{"compound": "hexagonal GaB5N4P2", "space_group": "P-6m2", "method": "rev-vdW-DF2", "CBM effective mass [m0]": 0.42}
{"compound": "orthorhombic Rb2Ni2PtSe4 (rubidium nickel platinum selenide)", "space_group": "Fmmm", "method": "r²SCAN+rVV10", "CBM effective mass [m0]": 1.30}
{"compound": "monoclinic SrAl2H8 (strontium aluminum hydride)", "space_group": "C2/m", "method": "r2SCAN", "CBM effective mass [m0]": 0.57}
{"compound": "triclinic InAlSe2 (indium aluminum selenide)", "space_group": "P-1", "method": "r²SCAN+rVV10", "CBM effective mass [m0]": 0.32}
{"compound": "B7N5P2", "space_group": "I-4m2", "method": "TASK", "CBM effective mass [m0]": 0.89}
{"compound": "monoclinic Al3GaGeAs2Se", "space_group": "Cm", "method": "LDA", "remark": "doubtful", "CBM effective mass [m0]": 0.35}
{"compound": "rhombohedral LiCuHfBr6 (lithium copper hafnium bromide)", "space_group": "R3", "method": "r2SCAN", "remark": "doubtful", "CBM effective mass [m0]": 1.72}
{"compound": "tetragonal Fr2PdF4 (francium palladium fluoride)", "space_group": "P4/mmm", "method": "r2SCAN", "CBM effective mass [m0]": 5.30}